Q: What does DFT (r2SCAN) give for La3NbO7 (Cmcm)?
A: The field gradient Vzz (Nb) is 5.56 ×10²¹ V/m², the field gradient's asymmetry (Nb) is 0.42, the quadrupole coupling size (Nb) is 43.0 MHz and the highest NQR line (Nb) is 7.07 MHz.

Task: estimate the DFT (r2SCAN) result for Ba5In2 (No. 15).
Answer: field gradient Vzz (In) 3.44 ×10²¹ V/m², field gradient's asymmetry (In) 0.84, quadrupole coupling size (In) 64.2 MHz and highest NQR line (In) 10.1 MHz

Task: estimate the DFT (r2SCAN) result for epsilon-TiH2 (I4/mmm).
Answer: field gradient Vzz (Ti) -0.14 ×10²¹ V/m², field gradient's asymmetry (Ti) 0.00, quadrupole coupling size (Ti) 0.855 MHz, highest NQR line (Ti) 0.183 MHz and field gradient Vzz (H) 0.01 ×10²¹ V/m²

Task: estimate the r²SCAN+rVV10 result for Ca3Ru (Cmcm).
Answer: field gradient Vzz (Ru) -1.79 ×10²¹ V/m², field gradient's asymmetry (Ru) 0.20, quadrupole coupling size (Ru) 19.9 MHz and highest NQR line (Ru) 5.93 MHz

Task: estimate the r²SCAN+U result for CuFe(PO4)2 (No. 11).
Answer: field gradient Vzz (Cu) -16.8 ×10²¹ V/m², field gradient's asymmetry (Cu) 0.36, quadrupole coupling size (Cu) 89.4 MHz, highest NQR line (Cu) 45.6 MHz, field gradient Vzz (Fe) 8.51 ×10²¹ V/m² and field gradient's asymmetry (Fe) 0.08

Task: estimate the DFT (r2SCAN) result for Cu3POSe3 (No. 8).
Answer: field gradient Vzz (P) -2.34 ×10²¹ V/m², field gradient's asymmetry (P) 0.16, field gradient Vzz (O) 9.05 ×10²¹ V/m², field gradient's asymmetry (O) 0.46, quadrupole coupling size (O) 5.60 MHz and highest NQR line (O) 1.62 MHz

Task: estimate the DFT (r2SCAN) result for NaPbBrF2 (P4mm).
Answer: field gradient Vzz (Na) 0.55 ×10²¹ V/m², field gradient's asymmetry (Na) 0.00, quadrupole coupling size (Na) 1.40 MHz, highest NQR line (Na) 0.698 MHz, field gradient Vzz (Pb) 3.10 ×10²¹ V/m² and field gradient's asymmetry (Pb) 0.00

Q: What does DFT (r2SCAN) give for Ti3NbB4 (No. 38)?
A: The field gradient Vzz (Nb) is -3.87 ×10²¹ V/m², the field gradient's asymmetry (Nb) is 0.96, the quadrupole coupling size (Nb) is 29.9 MHz and the highest NQR line (Nb) is 4.60 MHz.

Task: estimate the DFT (r2SCAN) result for Sr2Zn4In3Sn (P-4m2).
Answer: field gradient Vzz (Sr) 2.16 ×10²¹ V/m², field gradient's asymmetry (Sr) 0.42, quadrupole coupling size (Sr) 15.9 MHz, highest NQR line (Sr) 2.61 MHz, field gradient Vzz (Sn) -12.6 ×10²¹ V/m² and field gradient's asymmetry (Sn) 0.00

Task: estimate the DFT (r2SCAN) result for Sc6C2AsSe3 (No. 12).
Answer: field gradient Vzz (C) -0.54 ×10²¹ V/m², field gradient's asymmetry (C) 0.01, field gradient Vzz (As) -1.15 ×10²¹ V/m², field gradient's asymmetry (As) 0.45, quadrupole coupling size (As) 8.63 MHz and highest NQR line (As) 4.46 MHz

Q: What does r²SCAN+rVV10 give for C20H24CuN18O8 (No. 2)?
A: The field gradient Vzz (Cu) is -16.7 ×10²¹ V/m², the field gradient's asymmetry (Cu) is 0.13, the quadrupole coupling size (Cu) is 88.7 MHz and the highest NQR line (Cu) is 44.5 MHz.

Q: What does r²SCAN+rVV10 give for C16H13ClO3S (P-1)?
A: The field gradient Vzz (S) is 1.03 ×10²¹ V/m², the field gradient's asymmetry (S) is 0.29, the quadrupole coupling size (S) is 1.72 MHz, the highest NQR line (S) is 0.874 MHz, the field gradient Vzz (Cl) is 35.1 ×10²¹ V/m² and the field gradient's asymmetry (Cl) is 0.11.

Q: What does DFT (r2SCAN) give for Mg3Pd2In (No. 123)?
A: The field gradient Vzz (Pd) is 3.34 ×10²¹ V/m², the field gradient's asymmetry (Pd) is 0.00, the quadrupole coupling size (Pd) is 53.3 MHz, the highest NQR line (Pd) is 16.0 MHz, the field gradient Vzz (In) is -0.92 ×10²¹ V/m² and the field gradient's asymmetry (In) is 0.00.

Task: estimate the r²SCAN+U result for MnZr(BO3)2 (R-3).
Answer: field gradient Vzz (Mn) -1.35 ×10²¹ V/m², field gradient's asymmetry (Mn) 0.00, quadrupole coupling size (Mn) 10.8 MHz, highest NQR line (Mn) 3.24 MHz, field gradient Vzz (Zr) -4.66 ×10²¹ V/m² and field gradient's asymmetry (Zr) 0.00

Q: What does r²SCAN+rVV10 give for molybdenum dibromide dioxide (No. 25)?
A: The field gradient Vzz (Mo) is -16.1 ×10²¹ V/m², the field gradient's asymmetry (Mo) is 0.29, the quadrupole coupling size (Mo) is 8.57 MHz, the highest NQR line (Mo) is 2.53 MHz, the field gradient Vzz (Br) is 25.4 ×10²¹ V/m² and the field gradient's asymmetry (Br) is 0.40.

Task: estimate the r²SCAN+rVV10 result for UHSeI (No. 160).
Answer: field gradient Vzz (I) 3.00 ×10²¹ V/m², field gradient's asymmetry (I) 0.00, quadrupole coupling size (I) 49.9 MHz and highest NQR line (I) 15.0 MHz